We ran r2SCAN on TmZn2 [Imma] and found that its C11 is 166 GPa, its C12 is 38.2 GPa, its C13 is 49.9 GPa, its C22 is 137 GPa, its C23 is 49.9 GPa and its C33 is 136 GPa.
We ran r2SCAN on MoMnSr2N4 [Pmmn] (remark: elastically unstable) and found that its C11 is 180 GPa, its C12 is 48.1 GPa, its C13 is 45.1 GPa, its C22 is 178 GPa, its C23 is 81.8 GPa and its C33 is 177 GPa.
When HfFeCoSn [F-43m] is calculated with r2SCAN, the C11 is 256 GPa, the C12 is 96.0 GPa and the C44 is 102 GPa.
When Ga4CaSrO8 [Imm2] is calculated with r2SCAN, the C44 is 40.6 GPa, the C55 is 36.9 GPa and the C66 is 36.6 GPa.
We ran r2SCAN+rVV10 on Tl2SiSe2S [C2/m] (remark: elastically unstable) and found that its C11 is 44.1 GPa, its C12 is 4.2 GPa, its C13 is 18.4 GPa, its C22 is 55.2 GPa, its C23 is 8.6 GPa and its C33 is 52.3 GPa.
When catamarcaite (Cu6GeWS8) is calculated with r2SCAN, the C11 is 104 GPa, the C12 is 48.7 GPa, the C13 is 42.7 GPa, the C33 is 121 GPa and the C44 is 25.5 GPa.
When Mg2Ba2Sb3 [C2/m] is calculated with r2SCAN+rVV10, the C11 is 74.8 GPa, the C12 is 18.4 GPa, the C13 is 20.2 GPa, the C22 is 72.5 GPa, the C23 is 27.6 GPa and the C33 is 62.7 GPa.
We ran r2SCAN+rVV10 on C16H16N2O4Zn [P2/c] and found that its C11 is 10.4 GPa, its C12 is 11.5 GPa, its C13 is 13.4 GPa, its C22 is 22.5 GPa, its C23 is 17.3 GPa and its C33 is 23.7 GPa.
We ran r2SCAN on Sc2Ba2O5 [Ima2] and found that its C11 is 157 GPa, its C12 is 89.7 GPa, its C13 is 79.8 GPa, its C22 is 177 GPa, its C23 is 56.8 GPa and its C33 is 184 GPa.
We ran r2SCAN on Co3FeLa2Si4 [P-4m2] and found that its C11 is 214 GPa, its C12 is 47.9 GPa, its C13 is 74.5 GPa, its C33 is 136 GPa, its C44 is 94.6 GPa and its C66 is 79.7 GPa.
We ran r2SCAN on Ca(BF4)2 (calcium tetrafluoroborate) [C2/m] and found that its C44 is 21.4 GPa, its C55 is 17.6 GPa, its C66 is 23.0 GPa, its C15 is 10.4 GPa, its C25 is -20.2 GPa and its C35 is -2.5 GPa.
When CaB2N2H10 [C2] is calculated with r2SCAN+rVV10, the C44 is 4.1 GPa, the C55 is 4.2 GPa, the C66 is 18.6 GPa, the C15 is -0.2 GPa, the C25 is 0.0 GPa and the C35 is -1.9 GPa.
We ran r2SCAN+rVV10 on C4H8AgNO3S2 [P2_1/c] and found that its C46 is 0.7 GPa.
We ran r2SCAN on CuLu3O6 [P-1] and found that its C44 is 74.4 GPa, its C55 is 96.3 GPa, its C66 is 51.4 GPa, its C14 is 5.4 GPa, its C15 is -9.2 GPa and its C16 is -8.2 GPa.
We ran r2SCAN+rVV10 on Ba3As4O [P2_1/c] and found that its C46 is -3.8 GPa.
We ran r2SCAN on In2Ir4LaGe4 [I-42m] and found that its C11 is 271 GPa, its C12 is 72.5 GPa, its C13 is 107 GPa, its C33 is 271 GPa, its C44 is 86.8 GPa and its C66 is 19.0 GPa.
When YSiF7 [P2_1] is calculated with r2SCAN, the C44 is 41.2 GPa, the C55 is 40.7 GPa, the C66 is 88.2 GPa, the C15 is 11.6 GPa, the C25 is 15.5 GPa and the C35 is -5.4 GPa.
When RhNi2CoLa8 [P2/m] is calculated with r2SCAN (remark: elastically unstable), the C46 is 1.2 GPa.
When MoW6V [Cmmm] is calculated with r2SCAN, the C11 is 522 GPa, the C12 is 190 GPa, the C13 is 190 GPa, the C22 is 485 GPa, the C23 is 223 GPa and the C33 is 484 GPa.
When Pt4AuZn5 [P4/mmm] is calculated with r2SCAN, the C11 is 284 GPa, the C12 is 112 GPa, the C13 is 153 GPa, the C33 is 208 GPa, the C44 is 63.2 GPa and the C66 is 55.2 GPa.
When CaTiMo(PO4)3 [R3c] is calculated with r2SCAN+U, the C11 is 197 GPa, the C12 is 98.7 GPa, the C13 is 92.9 GPa, the C33 is 179 GPa, the C44 is 59.2 GPa and the C14 is -3.6 GPa.
When Pt2CaGe2 [P4/nmm] is calculated with r2SCAN (remark: elastically unstable), the C11 is 159 GPa, the C12 is 72.2 GPa, the C13 is 113 GPa, the C33 is 175 GPa, the C44 is 34.1 GPa and the C66 is -2.3 GPa.
We ran r2SCAN on Zn4Pd5Hf [P4/mmm] (remark: elastically unstable) and found that its C11 is 148 GPa, its C12 is 169 GPa, its C13 is 144 GPa, its C33 is 213 GPa, its C44 is 77.5 GPa and its C66 is 77.0 GPa.
When SnGaIn6 [P-1] is calculated with r2SCAN, the C44 is 8.4 GPa, the C55 is 28.4 GPa, the C66 is 7.8 GPa, the C14 is 1.2 GPa, the C15 is 5.1 GPa and the C16 is -2.5 GPa.
When FeVP2O8 [P2_1/m] is calculated with r2SCAN+U, the C44 is 60.1 GPa, the C55 is 45.4 GPa, the C66 is 48.1 GPa, the C15 is -2.9 GPa, the C25 is -1.4 GPa and the C35 is 3.3 GPa.
When WScCa2O6 [C2/m] is calculated with r2SCAN+U, the C46 is -13.8 GPa.
We ran r2SCAN on MgGa2S4 (magnesium thiogallate) [C2/c] and found that its C46 is -9.8 GPa.
When IrRhCr2 [Pmm2] is calculated with r2SCAN, the C44 is 74.2 GPa, the C55 is 122 GPa and the C66 is 120 GPa.
We ran r2SCAN on RuGaBiO6 [P4_2nm] and found that its C11 is 216 GPa, its C12 is 147 GPa, its C13 is 128 GPa, its C33 is 429 GPa, its C44 is 92.8 GPa and its C66 is 177 GPa.
We ran r2SCAN+U on SrTiVO5 [C2/c] (remark: elastically unstable) and found that its C46 is 29.3 GPa.
When Cu2Pd13 [P-1] is calculated with r2SCAN, the C45 is 21.2 GPa, the C46 is -0.1 GPa and the C56 is 0.6 GPa.
We ran r2SCAN on GaZn5Sc6 [Cmmm] and found that its C44 is 76.9 GPa, its C55 is 77.9 GPa and its C66 is 26.1 GPa.